Computed values

W_Sc in Zn4NiSc (space group No. 51) (1 out of 4) was studied in HSE06, where its electronic density of states near the Fermi level (within about 0.4 eV) equals 0.315 states/eV per atom.
Sc5Ge3 (space group No. 69) was studied in LDA, where its electronic density of states near the Fermi level (within about 0.4 eV) equals 1.094 states/eV per atom.